{"compound": "Mg2ZnO3", "space_group": "Cc", "system": "+1.2% biaxial strain in the (001) plane", "method": "DFT-r2SCAN", "lowest optical phonon at the zone centre (negative if imaginary) [cm⁻¹]": 122.4, "mean electronic relative permittivity": 3.225, "long-wavelength refractive index (mean over directions)": 1.796}
{"compound": "CsHS", "space_group": "P21/m", "method": "DFT-r2SCAN", "lowest optical phonon at the zone centre (negative if imaginary) [cm⁻¹]": 21.52, "mean electronic relative permittivity": 2.690, "long-wavelength refractive index (mean over directions)": 1.640}
{"compound": "Zr2Ir3Cd2", "space_group": "R-3m", "system": "-2.4% uniaxial strain along [1-100]", "method": "DFT-PBEsol", "lowest optical phonon at the zone centre (negative if imaginary) [cm⁻¹]": 70.76}
{"compound": "ZrTiSi3", "space_group": "#65", "method": "DFT-PBEsol", "lowest optical phonon at the zone centre (negative if imaginary) [cm⁻¹]": 81.70}
{"compound": "MoPdNi4", "space_group": "#216", "method": "PET-OMat-S (machine-learned potential)", "lowest optical phonon at the zone centre (negative if imaginary) [cm⁻¹]": 80.05}
{"compound": "HfTeF2", "space_group": "#160", "method": "DFT-HSE06", "lowest optical phonon at the zone centre (negative if imaginary) [cm⁻¹]": 126.5}
{"compound": "Eu2GaAl", "space_group": "R3m", "method": "r2SCAN+D3(BJ)", "remark": "doubtful: it relaxed to a cell whose proportions differ from the given one's by over 8%", "lowest optical phonon at the zone centre (negative if imaginary) [cm⁻¹]": 73.34}
{"compound": "WMoIrPt", "space_group": "#47", "method": "DFT-PBEsol", "lowest optical phonon at the zone centre (negative if imaginary) [cm⁻¹]": 94.32, "electron-phonon coupling constant λ": 0.430, "electrons' mean free path at 300 K [nm]": 8.807}
{"compound": "tetragonal Pt2Si", "system": "-1.2% biaxial strain in the (100) plane", "method": "HSE12", "lowest optical phonon at the zone centre (negative if imaginary) [cm⁻¹]": 152.2}
{"compound": "α-ThSi2-type LaGe2", "system": "+1% uniaxial strain along [001]", "method": "DFT-PBEsol", "lowest optical phonon at the zone centre (negative if imaginary) [cm⁻¹]": 56.28}
{"compound": "CaZnOS", "space_group": "#186", "method": "DFT-r2SCAN", "lowest optical phonon at the zone centre (negative if imaginary) [cm⁻¹]": 70.52, "mean electronic relative permittivity": 4.438, "long-wavelength refractive index (mean over directions)": 2.107, "birefringence (extraordinary less ordinary index)": -0.145}
{"compound": "ZnInAlS4", "space_group": "#82", "method": "DFT-HSE06", "lowest optical phonon at the zone centre (negative if imaginary) [cm⁻¹]": 90.89}
{"compound": "Ir4Cu3", "space_group": "R3", "system": "at 5 GPa", "method": "DFT-r2SCAN", "lowest optical phonon at the zone centre (negative if imaginary) [cm⁻¹]": 103.6}
{"compound": "ordered Ga0.75In0.25As0.5Sb0.5", "space_group": "#25", "method": "LDA+SOC", "lowest optical phonon at the zone centre (negative if imaginary) [cm⁻¹]": 41.60}
{"compound": "Ti4MoGa", "space_group": "P4/mcc", "method": "MACE-MPA-0 (machine-learned potential)", "lowest optical phonon at the zone centre (negative if imaginary) [cm⁻¹]": 67.90}
{"compound": "Pt4Pd6LiAu", "space_group": "#139", "method": "MACE-MPA-0 (machine-learned potential)", "lowest optical phonon at the zone centre (negative if imaginary) [cm⁻¹]": 52.66}
{"compound": "Ga2InAsSb2", "space_group": "Imm2", "system": "+4.5% uniaxial strain along [001]", "method": "PET-MAD-S 1.6 (machine-learned potential)", "lowest optical phonon at the zone centre (negative if imaginary) [cm⁻¹]": 51.34}
{"compound": "ThNF", "space_group": "#166", "system": "+0.75% biaxial strain in the (0001) plane", "method": "SevenNet-0 (machine-learned potential)", "lowest optical phonon at the zone centre (negative if imaginary) [cm⁻¹]": 80.78}
{"compound": "Na2TaBiO6", "space_group": "#146", "method": "DFT-PBEsol", "lowest optical phonon at the zone centre (negative if imaginary) [cm⁻¹]": 39.81, "mean electronic relative permittivity": 5.954, "long-wavelength refractive index (mean over directions)": 2.440, "birefringence (extraordinary less ordinary index)": 0.046}
{"compound": "Sr2AuCu", "space_group": "Fm-3m", "method": "DFT-PBEsol", "lowest optical phonon at the zone centre (negative if imaginary) [cm⁻¹]": 55.25, "electron-phonon coupling constant λ": 0.419, "electrons' mean free path at 300 K [nm]": 7.105}
{"compound": "CdZn6S7", "space_group": "R3m", "system": "+5.4% shear strain between [11-20] and [0001]", "method": "PET-OMat-S (machine-learned potential)", "lowest optical phonon at the zone centre (negative if imaginary) [cm⁻¹]": 30.35}
{"compound": "FePdAl2", "space_group": "#123", "method": "DFT-HSE06", "lowest optical phonon at the zone centre (negative if imaginary) [cm⁻¹]": 148.0}
{"compound": "beta-Sn", "system": "+2% biaxial strain in the (110) plane", "method": "GFN1-xTB (tight binding)", "lowest optical phonon at the zone centre (negative if imaginary) [cm⁻¹]": -56.12}
{"compound": "SnSe2O6", "space_group": "#14", "system": "+2.4% biaxial strain in the (100) plane, other dimensions held", "method": "DFT-HSE06", "lowest optical phonon at the zone centre (negative if imaginary) [cm⁻¹]": 38.57}
{"compound": "MgSe", "space_group": "#136", "system": "+1.6% biaxial strain in the (100) plane", "observed": "unstrained MgSe (phase not stated): refractive index = 2.44 (at 589 nm); unstrained MgSe (rock-salt, Fm-3m): electronic permittivity = 5.95", "method": "GAM", "lowest optical phonon at the zone centre (negative if imaginary) [cm⁻¹]": 26.98, "mean electronic relative permittivity": 4.382, "long-wavelength refractive index (mean over directions)": 2.093}
{"compound": "HfVSn", "space_group": "#139", "method": "DFT-HSE06", "lowest optical phonon at the zone centre (negative if imaginary) [cm⁻¹]": 77.16}
{"compound": "Cu3N", "space_group": "#221", "method": "PBEsol+D3(BJ)", "lowest optical phonon at the zone centre (negative if imaginary) [cm⁻¹]": -50.54}
{"compound": "K2MgHfTe4", "space_group": "#121", "method": "DFT-HSE06", "lowest optical phonon at the zone centre (negative if imaginary) [cm⁻¹]": 51.20}
{"compound": "MgBi2HfO6", "space_group": "#146", "system": "+4.5% shear strain between [11-20] and [0001]", "method": "DFT-PBEsol", "lowest optical phonon at the zone centre (negative if imaginary) [cm⁻¹]": 71.70}
{"compound": "Ba2La4SO7", "space_group": "R3m", "system": "+3% biaxial strain in the (0001) plane", "method": "DFT-HSE06", "lowest optical phonon at the zone centre (negative if imaginary) [cm⁻¹]": 54.24}
{"compound": "Hf2SnS4Se2", "space_group": "#8", "method": "HSE06+D3(BJ)", "lowest optical phonon at the zone centre (negative if imaginary) [cm⁻¹]": 50.97}
{"compound": "Cs2SnCd2Te4", "space_group": "C2/m", "system": "on the lattice of Rb2SnCd2Te4", "method": "DFT-r2SCAN", "lowest optical phonon at the zone centre (negative if imaginary) [cm⁻¹]": 34.59, "mean electronic relative permittivity": 7.342, "long-wavelength refractive index (mean over directions)": 2.710}